Simulation summary

CuZn₂WO₆ (P1) was studied in r²SCAN and HSE06, where its frequency of the highest polar LO mode equals 867 cm-1.